Computed values

At the PBEsol level, kesterite Cu2ZnSiS4 (I-4) shows a volume of the unit cell (16 atoms) of 281.4 Å³ and a volume per atom of 17.59 Å³. According to PBEsol, NiGaGe2O6 (R3) has a volume of the unit cell (hexagonal axes, 30 atoms) of 297.6 Å³ and a volume per atom of 9.920 Å³. At the PBEsol level, Ba₂ZnAu (#156) shows a volume of the unit cell of 154.7 Å³ and a number of atoms in the cell of 4. At the PET-OMAD-S (machine-learned potential) level, TaNbCN (#156) shows a volume of the unit cell (4 atoms) of 53.61 Å³.